Computed values

orthorhombic BiO(NO3) (bismuthyl nitrate) [No. 39], conduction-band electrons by r2SCAN+SOC => largest ratio of power factor to scattering time at 300 K 12 ×10¹⁰ W/(m K² s), largest ratio of power factor to scattering time at 600 K 21 ×10¹⁰ W/(m K² s), largest ratio of power factor to scattering time at 900 K 31 ×10¹⁰ W/(m K² s)
hexagonal CdTe (cadmium telluride) [No. 181], positive charge carriers (holes) by r2SCAN+SOC (remark: The undoped crystal's own electrons and holes change the coefficient by 10 μV/K or more up to 10¹⁹ per cm³ at 900 K, and the second set's often at heavier doping and lower temperature too. Those values hang on the gap, and on giving electrons and holes the same relaxation time. r2SCAN usually makes a gap too narrow. HSE06 gives these bands a gap of 0.81 eV) => thermopower at 900 K for a doping level of 1e+18 cm⁻³ 142 μV K⁻¹, thermopower at 900 K for a doping level of 1e+19 cm⁻³ 399 μV K⁻¹, thermopower at 900 K for a doping level of 1e+20 cm⁻³ 217 μV K⁻¹, thermopower at 900 K for a doping level of 1e+21 cm⁻³ 71 μV K⁻¹
LiAgPtCl6 [P-31c] by r2SCAN => first-neighbor distance r(Pt–Cl) 2.34 Å, first-neighbor distance r(Li–Cl) 2.53 Å, first-neighbor distance r(Ag–Cl) 2.72 Å
NaYbSiO4 [Pnma], at 300 K by r2SCAN => median phonon mean free path for heat conduction 44 nm, median group velocity v_g of the heat carriers 2.8 km s⁻¹, thermal-conductivity-weighted median phonon lifetime 15 ps
NiGeF6 [P-31c] by r2SCAN+U => enthalpy of formation -2.54 eV atom⁻¹
triclinic CdGe2O5 [No. 2] by r2SCAN => elastic constant C44 80.6 GPa, elastic constant C55 69.0 GPa, elastic constant C66 55.9 GPa, elastic constant C14 5.3 GPa, elastic constant C15 41.4 GPa, elastic constant C16 -47.4 GPa
tetragonal YRu2Si2 [No. 139] by r2SCAN => volume per atom 16.6 Å^3/atom
trigonal Hf2N2S [No. 164], Hf monovacancy, in the growth that favours it most by r2SCAN with HSE06 band edges => formation energy E_f of the defect with charge +2 for a Fermi level at the top of the valence band 5.09 eV, formation energy E_f of the defect with charge -3 for a Fermi level at the top of the valence band 8.32 eV, formation energy E_f of the defect with charge -4 for a Fermi level at the top of the valence band 9.15 eV
trigonal Ag2TiF6 (silver hexafluorotitanate) [No. 162] by r2SCAN => electron effective mass m* 9.50 m_0
AuSn3As [C2/m] by r2SCAN+rVV10 => unscreened Drude plasma frequency ħω_p 3.96 eV, minimum Drude plasma frequency over polarization directions 2.70 eV, lowest plasmon energy ħω_pl 13.01 eV, quasi-static Q_LSPR (−ε_1/ε_2) at 633 nm 0.04, solar absorptance α_s (opaque) 42 %, visible light transmittance of a 10 nm film 22 %
tetragonal MoPt3Al2 [No. 123], on the lattice of MoRu3Al2 by PBEsol => lowest q = 0 optical phonon frequency ν_opt (minus sign if imaginary) 87.28 cm-1
orthorhombic Sr2MnS3 [No. 62] by r2SCAN => mean Bader charge on strontium atoms 1.54 e, mean Bader charge on manganese atoms 1.13 e, mean Bader charge on sulfur atoms -1.40 e